Simulation summary

formula & symmetry & functional & result \\
\hline
LiTl2MnF6 & I4/mmm & r2SCAN+U & average atomic basin volume of lithium from Bader analysis 3.4 Å^3; average atomic basin volume of thallium from Bader analysis 24.6 Å^3; average atomic basin volume of manganese from Bader analysis 7.5 Å^3; average atomic basin volume of fluorine from Bader analysis 13.5 Å^3 \\
V$_4$WAl & Cmmm, No. 65 & r2SCAN meta-GGA & average atomic basin volume of vanadium from Bader analysis 12.4 Å^3; average atomic basin volume of tungsten from Bader analysis 22.2 Å^3; average atomic basin volume of aluminum from Bader analysis 12.8 Å^3 \\
LaY$_6$Ni$_3$ & Cmc2$_1$, No. 36 & r2SCAN meta-GGA & average atomic basin volume of lanthanum from Bader analysis 30.7 Å^3; average atomic basin volume of yttrium from Bader analysis 21.4 Å^3; average atomic basin volume of nickel from Bader analysis 32.6 Å^3 \\
Sr$_2$ScPd$_4$Sb$_3$ & P$\bar{4}$m2, No. 115 & r2SCAN meta-GGA & average atomic basin volume of strontium from Bader analysis 19.4 Å^3; average atomic basin volume of scandium from Bader analysis 13.1 Å^3; average atomic basin volume of palladium from Bader analysis 24.1 Å^3; average atomic basin volume of antimony from Bader analysis 27.3 Å^3 \\
Ba$_2$PdSb$_2$ & C2/m, No. 12 & r2SCAN+rVV10 & average atomic basin volume of barium from Bader analysis 29.4 Å^3; average atomic basin volume of palladium from Bader analysis 27.3 Å^3; average atomic basin volume of antimony from Bader analysis 40.7 Å^3 \\
TlCuMnCl$_5$ & C2/c, No. 15 & r2SCAN+U+rVV10 & average atomic basin volume of thallium from Bader analysis 30.0 Å^3; average atomic basin volume of copper from Bader analysis 13.7 Å^3; average atomic basin volume of manganese from Bader analysis 11.1 Å^3; average atomic basin volume of chlorine from Bader analysis 28.9 Å^3 \\
Li3Sc3TiTe8 & R-3m & r2SCAN+rVV10 & average atomic basin volume of lithium from Bader analysis 4.0 Å^3; average atomic basin volume of scandium from Bader analysis 11.7 Å^3; average atomic basin volume of titanium from Bader analysis 11.4 Å^3; average atomic basin volume of tellurium from Bader analysis 42.8 Å^3 \\
Ba$_2$Pd$_6$GeTe & C2/m, No. 12 & r2SCAN meta-GGA & average atomic basin volume of barium from Bader analysis 26.8 Å^3; average atomic basin volume of palladium from Bader analysis 21.8 Å^3; average atomic basin volume of germanium from Bader analysis 17.2 Å^3; average atomic basin volume of tellurium from Bader analysis 28.1 Å^3 \\
ScNi$_2$Ge & P6$_3$/mmc, No. 194 & r2SCAN meta-GGA & average atomic basin volume of scandium from Bader analysis 10.4 Å^3; average atomic basin volume of nickel from Bader analysis 14.6 Å^3; average atomic basin volume of germanium from Bader analysis 16.9 Å^3 \\
LiBaClF$_2$ & Cmcm, No. 63 & r2SCAN meta-GGA & average atomic basin volume of lithium from Bader analysis 3.6 Å^3; average atomic basin volume of barium from Bader analysis 23.3 Å^3; average atomic basin volume of chlorine from Bader analysis 32.4 Å^3; average atomic basin volume of fluorine from Bader analysis 15.3 Å^3 \\
Nb$_5$Pd & Cmmm, No. 65 & r2SCAN meta-GGA & average atomic basin volume of niobium from Bader analysis 16.9 Å^3; average atomic basin volume of palladium from Bader analysis 20.0 Å^3 \\
SrPdIO$_6$ & C2, No. 5 & r2SCAN meta-GGA & average atomic basin volume of strontium from Bader analysis 17.8 Å^3; average atomic basin volume of palladium from Bader analysis 13.1 Å^3; average atomic basin volume of iodine from Bader analysis 8.6 Å^3; average atomic basin volume of oxygen from Bader analysis 14.9 Å^3 \\
VGe & P2$_1$3, No. 198 & r2SCAN meta-GGA & average atomic basin volume of vanadium from Bader analysis 11.0 Å^3; average atomic basin volume of germanium from Bader analysis 17.4 Å^3 \\
Mn2FeAl & P4mm & r2SCAN meta-GGA & average atomic basin volume of manganese from Bader analysis 13.9 Å^3; average atomic basin volume of iron from Bader analysis 15.2 Å^3; average atomic basin volume of aluminum from Bader analysis 10.8 Å^3 \\
Fe$_3$Pd$_4$Au & Pmma, No. 51 & r2SCAN meta-GGA & average atomic basin volume of iron from Bader analysis 11.2 Å^3; average atomic basin volume of palladium from Bader analysis 16.1 Å^3; average atomic basin volume of gold from Bader analysis 17.4 Å^3 \\
V$_6$CrCo & Pm$\bar{3}$, No. 200 & r2SCAN meta-GGA & average atomic basin volume of vanadium from Bader analysis 11.6 Å^3; average atomic basin volume of chromium from Bader analysis 15.4 Å^3; average atomic basin volume of cobalt from Bader analysis 16.4 Å^3 \\
Lu2GaSbO7 & Imma & r2SCAN meta-GGA & average atomic basin volume of lutetium from Bader analysis 11.8 Å^3; average atomic basin volume of gallium from Bader analysis 7.2 Å^3; average atomic basin volume of antimony from Bader analysis 8.8 Å^3; average atomic basin volume of oxygen from Bader analysis 12.7 Å^3 \\
LiNbTe$_3$O$_{12}$ & P2, No. 3 & r2SCAN meta-GGA & average atomic basin volume of lithium from Bader analysis 3.4 Å^3; average atomic basin volume of niobium from Bader analysis 9.1 Å^3; average atomic basin volume of tellurium from Bader analysis 8.6 Å^3; average atomic basin volume of oxygen from Bader analysis 14.7 Å^3 \\
Co$_2$AsTe & P$\bar{6}$m2, No. 187 & r2SCAN meta-GGA & average atomic basin volume of cobalt from Bader analysis 11.6 Å^3; average atomic basin volume of arsenic from Bader analysis 19.2 Å^3; average atomic basin volume of tellurium from Bader analysis 23.7 Å^3 \\
TbFe3(BO3)4 & R32 & r2SCAN+U & average atomic basin volume of terbium from Bader analysis 14.2 Å^3; average atomic basin volume of iron from Bader analysis 7.6 Å^3; average atomic basin volume of boron from Bader analysis 1.5 Å^3; average atomic basin volume of oxygen from Bader analysis 13.1 Å^3 \\
Pd$_5$CuAu$_6$ & Immm, No. 71 & r2SCAN meta-GGA & average atomic basin volume of palladium from Bader analysis 15.1 Å^3; average atomic basin volume of copper from Bader analysis 11.3 Å^3; average atomic basin volume of gold from Bader analysis 17.4 Å^3 \\
TaRhPt$_3$ & C2/c, No. 15 & r2SCAN meta-GGA & average atomic basin volume of tantalum from Bader analysis 11.8 Å^3; average atomic basin volume of rhodium from Bader analysis 14.5 Å^3; average atomic basin volume of platinum from Bader analysis 16.7 Å^3 \\
Ca$_2$Zn$_5$Al$_3$ & Ibam, No. 72 & r2SCAN meta-GGA & average atomic basin volume of calcium from Bader analysis 14.5 Å^3; average atomic basin volume of zinc from Bader analysis 22.8 Å^3; average atomic basin volume of aluminum from Bader analysis 16.2 Å^3 \\
Y3Zn4Ge4 & Immm & r2SCAN meta-GGA & average atomic basin volume of yttrium from Bader analysis 16.6 Å^3; average atomic basin volume of zinc from Bader analysis 16.9 Å^3; average atomic basin volume of germanium from Bader analysis 23.5 Å^3 \\
CoNiSb & P4/nmm, No. 129 & r2SCAN meta-GGA & average atomic basin volume of nickel from Bader analysis 11.6 Å^3; average atomic basin volume of cobalt from Bader analysis 12.6 Å^3; average atomic basin volume of antimony from Bader analysis 21.7 Å^3 \\
TlMnNbTe$_3$ & P2$_1$/m, No. 11 & r2SCAN+rVV10 & average atomic basin volume of thallium from Bader analysis 30.8 Å^3; average atomic basin volume of manganese from Bader analysis 14.5 Å^3; average atomic basin volume of niobium from Bader analysis 16.5 Å^3; average atomic basin volume of tellurium from Bader analysis 35.6 Å^3 \\
GdZn2 & Imma & r2SCAN meta-GGA & average atomic basin volume of gadolinium from Bader analysis 19.3 Å^3; average atomic basin volume of zinc from Bader analysis 20.5 Å^3 \\
Li6RbSbO6 & R-3m & r2SCAN meta-GGA & average atomic basin volume of rubidium from Bader analysis 21.4 Å^3; average atomic basin volume of lithium from Bader analysis 2.9 Å^3; average atomic basin volume of antimony from Bader analysis 9.2 Å^3; average atomic basin volume of oxygen from Bader analysis 15.7 Å^3 \\
Y$_6$IrSb$_2$ & P$\bar{6}$2m, No. 189 & r2SCAN+rVV10 & average atomic basin volume of yttrium from Bader analysis 19.4 Å^3; average atomic basin volume of iridium from Bader analysis 42.2 Å^3; average atomic basin volume of antimony from Bader analysis 42.5 Å^3 \\
La$_2$Au$_3$ZnGa$_4$ & P$\bar{4}$m2, No. 115 & r2SCAN meta-GGA & average atomic basin volume of lanthanum from Bader analysis 22.5 Å^3; average atomic basin volume of gold from Bader analysis 25.7 Å^3; average atomic basin volume of zinc from Bader analysis 17.1 Å^3; average atomic basin volume of gallium from Bader analysis 16.6 Å^3 \\
C8H6Cl2O2 & P-1 & r2SCAN+rVV10 & average atomic basin volume of carbon from Bader analysis 9.1 Å^3; average atomic basin volume of hydrogen from Bader analysis 5.8 Å^3; average atomic basin volume of oxygen from Bader analysis 15.2 Å^3; average atomic basin volume of chlorine from Bader analysis 28.6 Å^3 \\
C$_{12}$H$_8$MnN$_{10}$ & P$\bar{1}$, No. 2 & r2SCAN+rVV10 & average atomic basin volume of manganese from Bader analysis 9.9 Å^3; average atomic basin volume of carbon from Bader analysis 9.4 Å^3; average atomic basin volume of nitrogen from Bader analysis 16.8 Å^3; average atomic basin volume of hydrogen from Bader analysis 6.0 Å^3 \\